Computed values

When SrHgSi (space group P63/mmc) is calculated with SOGGA, the conventional cell volume (Z = 2) is 150.5 Å³.
We ran PBEsol on CdZnAs2O7 (space group P1) and found that its conventional cell volume (11 atoms) is 140.1 Å³.
When Sn2MoS6 (space group R-3) is calculated with r2SCAN+rVV10, the conventional cell volume (hexagonal axes) is 590.1 Å³, the number of atoms in the cell is 27 and the volume per atom is 21.85 Å³.
When Cu4SeS3 (space group Pmn21) is calculated with r2SCAN, the conventional cell volume (16 atoms) is 286.6 Å³ and the volume per atom is 17.91 Å³.